Ca2LaMn2O7 in I4/mmm, #139 by r²SCAN+U => Mn–O nearest-neighbor distance 1.87 angstrom, Ca–O nearest-neighbor distance 2.23 angstrom, La–O nearest-neighbor distance 2.68 angstrom
TiVI6 in P-31m, #162 by r²SCAN+U+rVV10 => Ti–I nearest-neighbor distance 2.76 angstrom, V–I nearest-neighbor distance 2.81 angstrom
KEuPd4 in F-43m, #216 by r2SCAN => nearest-neighbour spacing d(Pd–Pd) 2.75 angstrom, Eu–Pd nearest-neighbor distance 3.22 angstrom, K–Pd nearest-neighbor distance 3.23 angstrom
PdAsS in Pbcn, #60 by r²SCAN+rVV10 => As–S nearest-neighbor distance 2.25 angstrom, Pd–S nearest-neighbor distance 2.35 angstrom
LaAuTe in P4/nmm by r²SCAN+rVV10 => La–Au nearest-neighbor distance 3.15 angstrom, La–Te nearest-neighbor distance 3.27 angstrom
Ta2V3Mo3 in Immm, #71 by r2SCAN => V–Mo nearest-neighbor distance 2.57 angstrom, Ta–Mo nearest-neighbor distance 2.72 angstrom
Pd3Ag2Au3 in Immm, #71 by r2SCAN => Pd–Au nearest-neighbor distance 2.83 angstrom, nearest-neighbour spacing d(Ag–Ag) 2.84 angstrom
LiCu2F4 in P2_1/m, #11 by r2SCAN => Li–F nearest-neighbor distance 1.92 angstrom, Cu–F nearest-neighbor distance 1.94 angstrom
SrSb2F10 in Cc, #9 by r²SCAN+rVV10 => Sb–F nearest-neighbor distance 1.87 angstrom, Sr–F nearest-neighbor distance 2.37 angstrom
In3HfF7 in Cm, #8 by r2SCAN => Hf–F nearest-neighbor distance 1.97 angstrom, In–F nearest-neighbor distance 2.29 angstrom
K3TlBr6 in P2_1/c, #14 by r²SCAN+rVV10 => Tl–Br nearest-neighbor distance 2.74 angstrom, K–Br nearest-neighbor distance 3.17 angstrom
C7H3BrFNO3 in P2_1, #4 by r²SCAN+rVV10 => C–H nearest-neighbor distance 1.08 angstrom, C–O nearest-neighbor distance 1.22 angstrom, O–N nearest-neighbor distance 1.22 angstrom, C–F nearest-neighbor distance 1.33 angstrom, nearest-neighbour spacing d(C–C) 1.38 angstrom, C–Br nearest-neighbor distance 1.87 angstrom
La6RuZn5 in Immm, #71 by r2SCAN => La–Ru nearest-neighbor distance 3.04 angstrom, La–Zn nearest-neighbor distance 3.14 angstrom
Sr5Au2O8 in I4/mmm by r2SCAN => Au–O nearest-neighbor distance 2.03 angstrom, Sr–O nearest-neighbor distance 2.53 angstrom
Mn6ZnGeN2 in P4/mmm, #123 by r2SCAN => Mn–N nearest-neighbor distance 1.93 angstrom, Mn–Ge nearest-neighbor distance 2.79 angstrom, Mn–Zn nearest-neighbor distance 2.81 angstrom
Cs3CaSn2Br9 in P-3m1 by r²SCAN+rVV10 => Ca–Br nearest-neighbor distance 2.83 angstrom, Sn–Br nearest-neighbor distance 2.88 angstrom, Cs–Br nearest-neighbor distance 4.04 angstrom
SrPd5Te2 in Immm, #71 by r2SCAN => Pd–Te nearest-neighbor distance 2.57 angstrom, Sr–Te nearest-neighbor distance 3.39 angstrom
DyMn4Al8 in I4/mmm, #139 by r2SCAN => nearest-neighbour spacing d(Mn–Mn) 2.54 angstrom, Mn–Al nearest-neighbor distance 2.57 angstrom, Dy–Al nearest-neighbor distance 3.04 angstrom
BaCaMg2Rh in P4/mmm by r2SCAN => Mg–Rh nearest-neighbor distance 2.63 angstrom, Ca–Rh nearest-neighbor distance 2.67 angstrom, Ba–Ca nearest-neighbor distance 3.72 angstrom
La8Ge5Bi in I-4, #82 by r2SCAN => La–Ge nearest-neighbor distance 3.06 angstrom, La–Bi nearest-neighbor distance 3.25 angstrom
Ti8Bi in I4/mmm, #139 by r2SCAN => nearest-neighbour spacing d(Ti–Ti) 2.73 angstrom, Ti–Bi nearest-neighbor distance 2.98 angstrom
LaRhAg2 in I4/mmm by r2SCAN => nearest-neighbour spacing d(Ag–Ag) 2.84 angstrom, La–Rh nearest-neighbor distance 2.84 angstrom
MgZnAl3 in P2_1/m, #11 by r2SCAN => Zn–Al nearest-neighbor distance 2.53 angstrom, Mg–Zn nearest-neighbor distance 2.82 angstrom
Y5MgAg6 in Immm by r2SCAN => Mg–Ag nearest-neighbor distance 3.02 angstrom, Y–Ag nearest-neighbor distance 3.07 angstrom